We ran SCAN+rVV10 on Zr3TaC4 (Cmmm, No. 65) and found that its unit cell volume is 198.3 Å³, its number of atoms in the cell is 16 and its volume per atom is 12.39 Å³. When WSb14O24 (P1, No. 1) is calculated with HSEsol, the volume of the unit cell (39 atoms) is 679.8 Å³. When Ga8N5P3 (P3m1, No. 156) is calculated with r2SCAN, the unit cell volume (16 atoms) is 230.6 Å³. We ran PET-OMat-S (machine-learned potential) on TaNbMo2 (Pmmm) and found that its volume of the unit cell is 67.66 Å³, its number of atoms in the cell is 4 and its volume per atom is 16.91 Å³. We ran r2SCAN on BaNiSi (Cmce) and found that its cell volume V (Z = 8) is 583.3 Å³. We ran r2SCAN+rVV10 on Na2TiTe3 (C2/m, No. 12) and found that its unit cell volume is 669.4 Å³, its number of formula units Z is 4 and its volume per atom is 27.89 Å³. When Li6PdI8 (Fm-3m, No. 225) is calculated with r2SCAN, the cell volume V (Z = 4) is 1715 Å³. We ran r2SCAN+rVV10 on ErBiTe3 (R3m, No. 160) and found that its unit-cell volume (hexagonal axes, 15 atoms) is 512.8 Å³ and its volume per atom is 34.19 Å³.